Computed values

compound, symmetry, functional, density ρ [g/cm^3], energy above the lowest-energy combination of other phases [meV/atom], E_coh per atom [eV per atom]
Cs2KSbBr6, Fm-3m, r²SCAN, 3.67, 32, 2.79